Calculated properties

trigonal cesium cerium neodymium sulfide Cs2CeNdS4 (P-3m1) | r2SCAN+rVV10 | electrons per atom (filled shells, S 3p) 4.9 | band centre from the valence band top (filled shells, S 3p) -3.07 eV